TiTaCoAl3 in Amm2 was studied in DFT-PBEsol, where its unit cell volume (Z = 2) equals 174.4 Å³.

Ti2PdNiSi4 in Pm was studied in DFT-PBEsol, where its unit cell volume equals 107.4 Å³ and its number of atoms in the cell equals 8.

Within r2SCAN+rVV10, LiScS2 in R-3m is found to have a unit cell volume (hexagonal axes, Z = 3) of 212.5 Å³.

Within MACE-MPA-0 (machine-learned potential), BaCa5O6 in C2/m is found to have a volume of the unit cell (24 atoms) of 370.8 Å³ and a volume per atom of 15.45 Å³.

Hf2Zr2TiO10 in R-3m was studied in SevenNet-l3i5 (machine-learned potential), where its unit cell volume (hexagonal axes, 45 atoms) equals 486.0 Å³.

YAl3In2N6 in P3m1 was studied in DFT-PBE, where its volume of the conventional unit cell (Z = 1) equals 132.1 Å³ and its volume per atom equals 11.01 Å³.

Within DFT-r2SCAN, K2AgSb in Cmcm is found to have a unit cell volume (Z = 4) of 547.7 Å³ and a volume per atom of 34.23 Å³.

Within DFT-r2SCAN, SrMoFe in Imma is found to have a unit cell volume of 247.1 Å³, a number of formula units Z of 4 and a volume per atom of 20.59 Å³.

Al3AsS3 in Pmn21 was studied in r2SCAN+rVV10, where its conventional cell volume (Z = 2) equals 310.2 Å³.

Within DFT-r2SCAN, Cd7S2Se2Te3 in C2/m is found to have a conventional cell volume of 686.3 Å³, a number of atoms in the cell of 28 and a volume per atom of 24.51 Å³.

Within r2SCAN+D4, Lu3CuO6 in P-1 is found to have a cell volume V of 121.0 Å³ and a number of atoms in the cell of 10.

Within MACE-MPA-0 (machine-learned potential), TlFeSe2 in C2/m (remark: not the ground state) is found to have a unit-cell volume (16 atoms) of 408.6 Å³.

Li2MgZrO4 in I-4m2 was studied in DFT-r2SCAN, where its cell volume equals 158.6 Å³ and its number of atoms in the cell equals 16.

Within PET-OMat-S (machine-learned potential), MnTiVS4 in Cm is found to have a unit-cell volume of 220.6 Å³ and a number of formula units Z of 2.

Within PET-OMat-S (machine-learned potential), Bi2SbCl in R-3m is found to have a cell volume (hexagonal axes) of 354.1 Å³, a number of atoms in the cell of 12 and a volume per atom of 29.51 Å³.

LiTlO2 in P3m1 was studied in DFT-PBEsol, where its unit cell volume equals 51.50 Å³ and its number of atoms in the cell equals 4.